First-principles data

Compound  Symmetry  Method  Result
cesium hexachloroselenate  P4_2/m  r2SCAN+rVV10  unit cell volume (18 atoms) 658.4 Å³
Hf2BBi  P6_3/mmc  r2SCAN  unit cell volume 153.7 Å³; number of atoms in the cell 8
YN  P63/mmc  r2SCAN  unit cell volume (Z = 2) 68.60 Å³; volume per atom 17.15 Å³
CuNbO4  Imma  r2SCAN  unit-cell volume 315.1 Å³; number of atoms in the cell 24
Sc2SiGeS6  R3  r2SCAN+D3(BJ)  volume of the conventional unit cell (hexagonal axes, 30 atoms) 640.5 Å³
L12-ordered NiPd3  -  PBEsol  cell volume V (Z = 1) 54.47 Å³; volume per atom 13.62 Å³
InGa4N3As2  R3m  PET-OMAD-S (machine-learned potential)  cell volume (hexagonal axes, Z = 3) 490.2 Å³
MnLi3  P4/mmm  PBE  unit-cell volume (4 atoms) 66.95 Å³
YTl2GaSe4  P2/m  PET-OMat-S (machine-learned potential)  volume of the unit cell (8 atoms) 223.5 Å³; volume per atom 27.94 Å³
Y6C2O2N  C2/m  r2SCAN  volume of the unit cell (Z = 2) 368.1 Å³; volume per atom 16.73 Å³
PrPdSb  P6_3/mmc  r2SCAN  unit cell volume 149.1 Å³; number of formula units Z 2; volume per atom 24.85 Å³
YPt2Si  Pnma  r2SCAN  unit cell volume 279.0 Å³; number of formula units Z 4; volume per atom 17.44 Å³
W3Pb  Pm-3n  PET-OMAD-S (machine-learned potential)  unit cell volume (Z = 2) 136.7 Å³
orthorhombic nickel germanide  Pnma  r2SCAN  volume of the unit cell 106.3 Å³; number of atoms in the cell 8
trirutile cobalt antimonate  -  PBE+U  volume of the unit cell 211.9 Å³; number of atoms in the cell 18
BaLi2S2  P-3m1  PBEsol  volume of the conventional unit cell (5 atoms) 109.8 Å³; volume per atom 21.96 Å³
TiCoGa4Ge  P4/mmm  PBE  unit cell volume (7 atoms) 110.2 Å³
NiAuZn6  C2/m  r2SCAN  unit cell volume 225.1 Å³; number of atoms in the cell 16; volume per atom 14.07 Å³
In2Al2N3As  Cmm2  PET-OMat-S (machine-learned potential)  unit cell volume 253.7 Å³; number of formula units Z 2
VCrIr3Mn3  P-6m2  HSE06  volume of the unit cell 97.66 Å³; number of formula units Z 1
LiAl(CN2)2  P2/m  r2SCAN+rVV10  unit cell volume (8 atoms) 77.68 Å³; volume per atom 9.710 Å³
Be2SnSiAs4  P2_1  r2SCAN  unit cell volume 329.0 Å³; number of formula units Z 2; volume per atom 20.56 Å³
SnBi5  P-62m  PBEsol  unit-cell volume 177.4 Å³; number of formula units Z 1; volume per atom 29.56 Å³
PtNiGe2  Pmc2_1  PBE  unit cell volume 124.0 Å³; number of formula units Z 2
Y2Sc3N5  R-3m  PET-OMat-S (machine-learned potential)  volume of the unit cell (hexagonal axes, 30 atoms) 383.7 Å³
ordered GaP0.5As0.5  R3m  GFN1-xTB (tight binding)  volume of the unit cell (hexagonal axes, 24 atoms) 556.7 Å³; volume per atom 23.19 Å³
Pb3CdSn2Te6  Amm2  vdW-DF3-opt1  unit cell volume 766.4 Å³; number of formula units Z 2
TlNbSi2  P63mc  PET-MAD-S 1.6 (machine-learned potential)  volume of the unit cell 159.4 Å³; number of atoms in the cell 8; volume per atom 19.93 Å³
Co4Al3Ge  P4/mmm  BEEF-vdW  conventional cell volume 94.70 Å³; number of formula units Z 1; volume per atom 11.84 Å³
K7Tl3Hg9MoS20  C2  r2SCAN+rVV10  conventional cell volume (80 atoms) 2172 Å³
Y4Al6O15  C2/c  r2SCAN  cell volume V 1229 Å³; number of atoms in the cell 100
Cs2KAsF6  Fm-3m  PET-MAD-S 1.6 (machine-learned potential)  cell volume (40 atoms) 785.9 Å³